Simulation summary

[r²SCAN] L12 TiPd3 (Pm-3m): unit cell volume (4 atoms) = 59.00 Å³, volume per atom = 14.75 Å³